Ca2Ru2Al2B (I4/mmm); r2SCAN+rVV10, harmonic; upper-to-lower edge frequency ratio of the lowest phonon band gap (r2SCAN, 1 if no gap) 1.03; vibrational zero-point energy at the r²SCAN level 46.8 meV/atom; r2SCAN vibrational entropy at 298 K 181.3 J/(mol K)
Cr₂Ce₃N₆ (I4/mmm); r²SCAN; E_hull 0.0 meV/atom; E_coh per atom 5.67 eV/atom; electronic density of states at the Fermi level N(E_F) 0.63 per eV per atom; Sommerfeld constant without mass enhancement 16.2 mJ/(mol K²); crystal density 7.33 g/cm^3
La₄NBr₅ (C2/m); r2SCAN+rVV10; E_hull 35 meV/atom; E_coh per atom 4.87 eV/atom; electronic density of states at the Fermi level N(E_F) 0.08 per eV per atom; Sommerfeld constant without mass enhancement 2.0 mJ/(mol K²); crystal density 5.53 g/cm^3
Au₂PtF₈ (P1̄); r2SCAN+rVV10; constant-volume heat capacity (Cv, 50 K) 63 J/(mol K); constant-volume heat capacity (Cv, 100 K) 123 J/(mol K); constant-volume heat capacity (Cv, 200 K) 195 J/(mol K); constant-volume heat capacity (Cv, 298 K) 229 J/(mol K); constant-volume heat capacity (Cv, 600 K) 261 J/(mol K); constant-volume heat capacity (Cv, 1000 K) 270 J/(mol K)
NbIr2Co (P4/mmm); PBEsol+DMFT; electronic specific heat coefficient C_el/T 5.312 mJ/(mol K²)
In₂Zn₂Ag₃ (P1̄); r²SCAN; E_hull 92 meV/atom; E_coh per atom 2.30 eV/atom; electronic density of states at the Fermi level N(E_F) 0.24 per eV per atom; Sommerfeld constant without mass enhancement 4.06 mJ/(mol K²); crystal density 8.64 g/cm^3
MgSc₃O (Cm); r²SCAN; E_hull 98 meV/atom; E_coh per atom 4.55 eV/atom; electronic density of states at the Fermi level N(E_F) 0.63 per eV per atom; Sommerfeld constant without mass enhancement 7.40 mJ/(mol K²); crystal density 2.91 g/cm^3
Ir₆Ti₅Mg (Immm); r²SCAN; E_hull 31 meV/atom; E_coh per atom 6.55 eV/atom; electronic density of states at the Fermi level N(E_F) 0.75 per eV per atom; Sommerfeld constant without mass enhancement 21.1 mJ/(mol K²); crystal density 13.17 g/cm^3; heat of formation with spin-orbit effects included -0.884 eV/atom
PrCuZn (Pnma); r2SCAN, harmonic, at constant volume; harmonic phonon specific heat C_ph at 298 K using the r2SCAN functional 72.9 J/(mol K)
U₃AgK₄S₈ (R3̄m); r2SCAN+rVV10; E_hull 44 meV/atom; E_coh per atom 4.70 eV/atom; electronic density of states at the Fermi level N(E_F) 0.24 per eV per atom; Sommerfeld constant without mass enhancement 9.1 mJ/(mol K²); crystal density 4.95 g/cm^3; heat of formation with spin-orbit effects included -1.599 eV/atom
Heusler AlHfPd₂; r2SCAN, harmonic, at constant volume; harmonic phonon specific heat C_ph at 298 K using the r2SCAN functional 95.6 J/(mol K)
RuMo₂V₃ (P4/mmm); r²SCAN; E_hull 25 meV/atom; E_coh per atom 5.50 eV/atom; electronic density of states at the Fermi level N(E_F) 0.64 per eV per atom; Sommerfeld constant without mass enhancement 9.12 mJ/(mol K²); crystal density 8.82 g/cm^3
PdBa₂Si (P2₁/m); r2SCAN, harmonic, at constant volume; harmonic phonon specific heat C_ph at 298 K using the r2SCAN functional 96.4 J/(mol K)
Cr₃S₄ (I4₁/amd); r2SCAN, harmonic, at constant volume; harmonic phonon specific heat C_ph at 298 K using the r2SCAN functional 154.0 J/(mol K)
MoOBr₂ (C2/m); PBEsol+DMFT; electronic specific heat coefficient C_el/T 5.348 mJ/(mol K²)
Pd5Ni4 (Immm), -2% uniaxial strain along [100]; PBEsol+DMFT; electronic specific heat coefficient C_el/T 140.58 mJ/(mol K²)
CdAuNi₂ (P4/mmm), -1% uniaxial strain along [100]; PBEsol+DMFT; electronic specific heat coefficient C_el/T 15.940 mJ/(mol K²)
GaCoMn₄ (C2/m); PBEsol+DMFT; electronic specific heat coefficient C_el/T 68.76 mJ/(mol K²)
SnNi₂Te (P6̄m2); r²SCAN; E_hull 23 meV/atom; E_coh per atom 3.93 eV/atom; electronic density of states at the Fermi level N(E_F) 0.43 per eV per atom; Sommerfeld constant without mass enhancement 4.08 mJ/(mol K²); crystal density 8.68 g/cm^3; heat of formation with spin-orbit effects included -0.210 eV/atom
Mg2InPN4 (Pmn21); r2SCAN, harmonic, at constant volume; harmonic phonon specific heat C_ph at 298 K using the r2SCAN functional 132.0 J/(mol K)
CV₂ (P3̄m1); PBEsol+DMFT; electronic specific heat coefficient C_el/T 2.976 mJ/(mol K²); vs expt.: VC0.5 (alloy, orthorhombic, Pbcn): Sommerfeld coefficient = 2.27 mJ/(mol K²)
Co₄La₂SbAs₃ (Amm2); PBEsol+DMFT; electronic specific heat coefficient C_el/T 88.63 mJ/(mol K²)
Ba3CaSe4 (Cmmm); r2SCAN+rVV10; vibrational entropy at 50 K 52.8 J/(mol K); vibrational entropy at 100 K 145.6 J/(mol K); vibrational entropy at 200 K 268.8 J/(mol K); vibrational entropy at 298 K 345.6 J/(mol K); vibrational entropy at 600 K 483.2 J/(mol K); vibrational entropy at 1000 K 584.8 J/(mol K)
Al₂Cu₂PdNiHf₂ (P4̄m2); r²SCAN; E_hull 21 meV/atom; E_coh per atom 5.11 eV/atom; electronic density of states at the Fermi level N(E_F) 0.37 per eV per atom; Sommerfeld constant without mass enhancement 6.96 mJ/(mol K²); crystal density 9.83 g/cm^3; heat of formation with spin-orbit effects included -0.555 eV/atom
Au₃Cr (Pmmn); r²SCAN; E_hull 6 meV/atom; E_coh per atom 3.52 eV/atom; electronic density of states at the Fermi level N(E_F) 0.27 per eV per atom; Sommerfeld constant without mass enhancement 2.56 mJ/(mol K²); crystal density 15.68 g/cm^3; heat of formation with spin-orbit effects included -0.095 eV/atom
Zn₁₁PtMg (C2/m); r²SCAN; E_hull 55 meV/atom; E_coh per atom 1.95 eV/atom; electronic density of states at the Fermi level N(E_F) 0.29 per eV per atom; Sommerfeld constant without mass enhancement 9.0 mJ/(mol K²); crystal density 7.95 g/cm^3; heat of formation with spin-orbit effects included -0.135 eV/atom
Ba₄TeAt₄ (C2/m); r2SCAN+rVV10; E_hull 21 meV/atom; electronic density of states at the Fermi level N(E_F) 0.48 per eV per atom; Sommerfeld constant without mass enhancement 10.17 mJ/(mol K²); crystal density 5.98 g/cm^3; heat of formation with spin-orbit effects included -1.577 eV/atom
rutile MoO₂(101) slab, 5.2 Å film; PBEsol+DMFT; electronic specific heat coefficient C_el/T 1.806 mJ/(mol K²)
Sr₂NF (R3̄m); GGA-PBEsol; C_p at 300 K 94.84 J/(mol K); entropy at 298.15 K 124.80 J/(mol K); directionally averaged long-wavelength refractive index 2.181
MnTl₃Se₄ (I4̄3m); r2SCAN+rVV10; E_hull 111 meV/atom; E_coh per atom 3.08 eV/atom; electronic density of states at the Fermi level N(E_F) 0.21 per eV per atom; Sommerfeld constant without mass enhancement 4.00 mJ/(mol K²); crystal density 7.28 g/cm^3; heat of formation with spin-orbit effects included -0.364 eV/atom
Zr₀.₄₄Hf₀.₃₇Ta₀.₁₉Ox glass; r2SCAN+rVV10 (remark: a learned potential made the glass); vibrational contribution to the entropy at 300 K 2.35 k_B per atom; ZPVE 69.0 meV/atom
InV₆Si (Pm3̄); r²SCAN; E_hull 105 meV/atom; E_coh per atom 4.56 eV/atom; electronic density of states at the Fermi level N(E_F) 1.34 per eV per atom; Sommerfeld constant without mass enhancement 25.36 mJ/(mol K²); crystal density 6.61 g/cm^3